r²SCAN, for the best-conducting or the mean polarisation run on Ho₂Hg in I4/mmm (remark: above a zero of ε1 at 1.92 eV that is too damped to count) finished: lowest plasmon energy for the most conductive or the average polarisation = 12.86 eV